Calculated properties

Within r²SCAN+rVV10, Y2CBr2 (R-3m) is found to have a mean Bader charge on yttrium atoms of 1.89 e, a mean Bader charge on carbon atoms of -2.31 e and a mean Bader charge on bromine atoms of -0.73 e. Within r2SCAN, Ag3In2Ga (Cmcm) is found to have a mean Bader charge on silver atoms of -0.29 e, a mean Bader charge on indium atoms of 0.35 e and a mean Bader charge on gallium atoms of 0.16 e. Sc3TeS (P21/m) was studied in r2SCAN, where its mean Bader charge on scandium atoms equals 1.14 e, its mean Bader charge on tellurium atoms equals -1.62 e and its mean Bader charge on sulfur atoms equals -1.81 e. V5Fe (Cmmm) was studied in r2SCAN, where its mean Bader charge on vanadium atoms equals 0.26 e and its mean Bader charge on iron atoms equals -1.28 e. Within r2SCAN, Rh2InSn2 (Pmmn) is found to have a mean Bader charge on rhodium atoms of -0.82 e, a mean Bader charge on indium atoms of 0.63 e and a mean Bader charge on tin atoms of 0.51 e. RbCdScCl6 (P-31c) was studied in r²SCAN+rVV10, where its mean Bader charge on rubidium atoms equals 0.89 e, its mean Bader charge on cadmium atoms equals 1.24 e, its mean Bader charge on scandium atoms equals 2.03 e and its mean Bader charge on chlorine atoms equals -0.69 e. Within r2SCAN, La3YAu4 (P4/mmm) is found to have a mean Bader charge on lanthanum atoms of 1.48 e, a mean Bader charge on yttrium atoms of 1.75 e and a mean Bader charge on gold atoms of -1.55 e. MnPtTe4 (C2/m) was studied in r²SCAN+rVV10, where its mean Bader charge on manganese atoms equals 0.85 e, its mean Bader charge on platinum atoms equals -0.41 e and its mean Bader charge on tellurium atoms equals -0.11 e. Within r²SCAN+rVV10, Tl3Nd2TbTe6 (C2/m) is found to have a mean Bader charge on thallium atoms of 0.50 e, a mean Bader charge on neodymium atoms of 1.75 e, a mean Bader charge on terbium atoms of 1.76 e and a mean Bader charge on tellurium atoms of -1.12 e. Within r2SCAN, Na2YPaS4 (P2/m) is found to have a mean Bader charge on sodium atoms of 0.87 e, a mean Bader charge on yttrium atoms of 1.97 e, a mean Bader charge on protactinium atoms of 2.01 e and a mean Bader charge on sulfur atoms of -1.43 e. Within r2SCAN, LaNi3Ga4 (P4/mmm) is found to have a mean Bader charge on lanthanum atoms of 1.49 e, a mean Bader charge on nickel atoms of -0.69 e and a mean Bader charge on gallium atoms of 0.14 e. CePd2Ge2 (I4/mmm) was studied in r2SCAN, where its mean Bader charge on cerium atoms equals 1.60 e, its mean Bader charge on palladium atoms equals -0.59 e and its mean Bader charge on germanium atoms equals -0.21 e. zinc-blende beryllium selenide (F-43m) was studied in r2SCAN, where its mean Bader charge on beryllium atoms equals 1.64 e and its mean Bader charge on selenium atoms equals -1.64 e. Within r2SCAN, YAuAl (P-62m) is found to have a mean Bader charge on yttrium atoms of 1.72 e, a mean Bader charge on gold atoms of -2.69 e and a mean Bader charge on aluminum atoms of 0.97 e. Within r2SCAN, Ti2Co4GaGe (R-3m) is found to have a mean Bader charge on titanium atoms of 1.37 e, a mean Bader charge on cobalt atoms of -0.58 e, a mean Bader charge on gallium atoms of -0.05 e and a mean Bader charge on germanium atoms of -0.37 e. PbIn2SnCl6 (R3) was studied in r²SCAN+rVV10, where its mean Bader charge on lead atoms equals 1.30 e, its mean Bader charge on indium atoms equals 0.80 e, its mean Bader charge on tin atoms equals 1.32 e and its mean Bader charge on chlorine atoms equals -0.70 e.